Calculated properties

cubic Cs2KAlCl6 in #225 was studied in TPSS, where its volume of the conventional unit cell equals 1269 Å³ and its number of atoms in the cell equals 40.